* Ta2Ti2S5 (R3m): r²SCAN+D4 total magnetic moment per atom 0.00 μ_B/atom
* ordered Mg0.5Zn0.5O (P4/mmm), +4.5% shear strain between [001] and [100]: DFT-PBEsol (remark: doubtful) orientationally averaged effective hole mass (harmonic average) 0.743 m_e
* IrO2 (P42/mnm), at 1.5 GPa: RPBE electronic density of states near the Fermi level (within about 0.2 eV) 0.511 states/eV per atom
* ordered Ta0.5Nb0.5C (P4/mmm): PET-OMAD-S (machine-learned potential) lowest q = 0 optical phonon frequency ν_opt (minus sign if imaginary) 132.1 cm⁻¹
* AuK2As (Cmcm): r²SCAN, of the electrons alone, at long wavelengths double refraction 0.790, refractive index 2.573
* B2AsSb (P-4m2), +1.2% biaxial strain in the (001) plane: PBE+D4 strain energy Es 3.395 meV/atom, mean in-plane normal stress in the tension-positive convention 2.879 GPa
* CuLa2 (C2/m): PBEsol with the coupling to phonons Sommerfeld constant γ 16.82 mJ/(mol K²)
* VWN2 (P-6m2): PET-OMAD-S (machine-learned potential) lowest q = 0 optical phonon frequency ν_opt (minus sign if imaginary) 209.9 cm⁻¹
* EuTaCN (R3m): DFT (r2SCAN) shear modulus μ 139 GPa, Young's modulus of elasticity 337 GPa
* PbLuCuSe2S (Cmcm): DFT (r2SCAN) ρ 7.84 g/cm³, signed distance to the hull of all other phases (positive above) 12 meV/atom, cohesive energy per atom 4.37 eV/atom
* AuTi2C MAX phase: DFT (r2SCAN) E_f -0.73 eV/atom
* MoTiN (I41md): DFT-PBEsol (remark: without LO-TO splitting) maximum zone-center phonon frequency (no LO-TO splitting) 638 cm⁻¹
* CsNpO4 (P21/c): DFT (r2SCAN) total magnetic moment per atom 0.00 μ_B/atom
* Heusler InNi2Mg: DFT-PBEsol bulk elastic modulus 122 GPa
* KB2AsO6 (Cc): DFT (r2SCAN) ρ 3.55 g/cm³, signed distance to the hull of all other phases (positive above) 60 meV/atom, cohesive energy per atom 5.38 eV/atom
* 4H-SiC grown at T = 1800 °C with anion share 0.7 and doped with Al to 10^17 cm^-3: VASP (PBEsol) log₁₀(p/cm⁻³) 16.73, common logarithm of the compensating charge per cubic centimetre 13.63, solute supersaturation Δμ -1.81 eV